With r2SCAN meta-GGA, we obtain for SrRh2Al2 (space group #129) a permittivity at 633 nm (ε1) of -7.6 and a permittivity at 633 nm (ε2) of 18.
With DFT (PBEsol), we obtain for Tl3In5S4 (space group P3m1) a volume of 26 Å³ per atom.
Calculations on Cu6Zn6Sn (space group #71) with r2SCAN meta-GGA yield a computed band gap with spin-orbit coupling of 0.00 eV.
Calculations on Ni3Fe (space group #59) with GAM yield a net magnetic moment of 1.2 μB per atom. As measured, Ni3Fe (Cu3Au type, Pm-3m) has a saturation moment per atom of 1.2 μB (ordered, approximate).
With r2SCAN meta-GGA, we obtain for Y2MnPt4Al3 (space group #115) a resistivity times mean free path along worst axis of 27.6 ×10⁻¹⁶ Ω m².
Calculations on Cs2PdAs2 (space group #63) with r²SCAN+rVV10 yield a volume of 34 Å³ per atom.
Calculations on holes in SrBiCuOSe2 (space group P21/m) with r²SCAN with spin–orbit coupling (remark: The undoped crystal's own electrons and holes change the coefficient by 10 μV/K or more up to 10¹⁸ per cm³ at 600 K and up to 10¹⁹ at 900 K, and the second set's often at heavier doping and lower temperature too. Those values, of which some even have their sign reversed, hang on the gap, and on giving electrons and holes the same relaxation time. r2SCAN usually makes a gap too narrow. HSE06 gives these bands a gap of 1.40 eV) yield a Seebeck coefficient at 300 K (doping 1e+18 per cm³) of 635 μV/K, a Seebeck coefficient at 300 K (doping 1e+19 per cm³) of 437 μV/K, a Seebeck coefficient at 300 K (doping 1e+20 per cm³) of 244 μV/K and a Seebeck coefficient at 300 K (doping 1e+21 per cm³) of 88 μV/K.
Calculations on KGdCl4 (space group P-1) with r²SCAN+rVV10 yield an energy above hull of 20 meV/atom, a cohesive energy of 4.33 eV/atom and a density of 3.43 g/cm³.
Calculations on HfTiSe3Te (space group #156) with HSE06+D3(BJ) yield a formation energy of -1.2 eV per atom.
Calculations on an Au(110) contact to Ba2ZnSb2(011), lattice match 4 with r²SCAN+rVV10 with HSE06 band edges (remark: this method failed a lab check: a barrier's change between two metals on one substrate) yield an electron barrier of 0.574 eV and a hole barrier of 0.0415 eV.
Calculations on Li4InOsO6 (space group #5) with r2SCAN meta-GGA yield an electron density of states mass of 6.8 m_e, an effective density of conduction states at 300 K of 4.5e+20 per cm³, a distance to the next conduction band of its spin of 0.09 eV, a hole mass of 6.4 m_e, a hole density of states mass of 8.9 m_e and an effective density of valence states at 300 K of 6.7e+20 per cm³.
With r2SCAN meta-GGA, we obtain for Li4CuZnGa2 (space group P-4m2) a wavelength (dip in reflectance) of 440 nm and a reflectance (dip in reflectance) of 6 %.
Calculations on amorphous Hf26.4Y6.2La2.1O65.3 with r²SCAN+rVV10 (remark: a learned potential made the glass) yield a Cahill-Pohl minimum thermal conductivity at 300 K of 0.91 W/(m K), a Cahill-Pohl minimum thermal conductivity at high temperature of 1.0 W/(m K), a longitudinal speed of sound of 4.78 km/s and a transverse speed of sound of 2.53 km/s.
With r²SCAN with spin–orbit coupling, we obtain for electrons in AgAuP3 (space group C2/m) (remark: The undoped crystal's own electrons and holes change the coefficient by 10 μV/K or more up to 10¹⁸ per cm³ at 300 K, up to 10¹⁹ at 600 K and up to 10¹⁹ at 900 K, and the second set's often at heavier doping and lower temperature too. Those values hang on the gap, and on giving electrons and holes the same relaxation time. r2SCAN usually makes a gap too narrow. HSE06 gives these bands a gap of 0.56 eV) a Seebeck coefficient at 600 K (doping 1e+18 per cm³) of -126 μV/K, a Seebeck coefficient at 600 K (doping 1e+19 per cm³) of -215 μV/K and a Seebeck coefficient at 600 K (doping 1e+20 per cm³) of -98 μV/K.
Calculations on CdTeO4 (space group P2/c) with r2SCAN meta-GGA yield an energy above hull of 12 meV/atom, a cohesive energy of 3.63 eV/atom, a density of 6.59 g/cm³ and a formation energy with spin-orbit coupling of -1.165 eV/atom.
Calculations on CaMnGe2O7 (space group #5) with r²SCAN+U yield a shear modulus of 61.9 GPa, a Young's modulus of 160 GPa, a Poisson ratio of 0.29, a density of 4.51 g/cm³, a hydrostatic bulk modulus of 119 GPa and a universal anisotropy index of 0.94.
With r²SCAN with HSE06 band edges, we obtain for the Ba3Pt/a-HfO2 interface (remark: a learned potential made the glass; doubtful) a hole barrier of 4.64 eV.
With r2SCAN meta-GGA, we obtain for Cu3P11 (space group #8) (remark: signs depend on the cell's orientation) a Pockels coefficient (r53) of 0.29 pm/V, a Pockels coefficient (r13) of 0.25 pm/V, a Pockels coefficient (r31) of 0.14 pm/V and a Pockels coefficient (r51) of 0.01 pm/V.
With SevenNet-l3i5 (machine-learned potential), we obtain for LaAuF6 (space group #225) a volume of 22 Å³ per atom.
Calculations on Bi14O20(SeO4) (space group #1) with r2SCAN meta-GGA yield an energy above hull of 0.0 meV/atom, a cohesive energy of 3.89 eV/atom, a density of 8.52 g/cm³ and a formation energy with spin-orbit coupling of -1.098 eV/atom.
With r²SCAN-L, we obtain for YLu (space group #164) (superlattice period 2 + 2) (remark: doubtful: it includes the strain energy of another functional's geometry) a formation energy of 0.0 eV per atom.
With r²SCAN+rVV10, we obtain for Hg(NO3)(OH) (space group #14) a field gradient Vzz (N) of 0.34 ×10²¹ V/m², a field gradient Vzz (H) of 3.10 ×10²¹ V/m² and a field gradient's asymmetry (H) of 0.09.
Calculations on Rh2ZrGa (space group Fm-3m) with r2SCAN meta-GGA yield a mean Bader charge (Rh) of -0.98 e, a mean Bader charge (Zr) of 1.70 e and a mean Bader charge (Ga) of 0.27 e.
Calculations on BaSr2Fe2O6 (space group #139) with r²SCAN+U yield an isochoric specific heat at 298 K of 0.443 J/(g K).